Simulation summary

At the MACE-MPA-0 (machine-learned potential) level, Ta2TiMoP4 (Pmm2) shows a lowest Γ-point phonon frequency excluding acoustic modes (imaginary reported as negative) of 82.01 cm^-1. At the r2SCAN level, TiAu2Zn6 (C2/m) shows a Vzz(Ti) of -1.23 ×10²¹ V/m², a η of the EFG at Ti of 0.34, a Ti quadrupolar coupling constant CQ (absolute value) of 7.34 MHz and a highest nuclear quadrupole resonance frequency of titanium of 1.55 MHz.